monoclinic Ni2Ge3O8 (C2/m), (100) face, thickness t = 9.4 Å by r2SCAN+rVV10 => largest spin moment on one atom 1.680 μB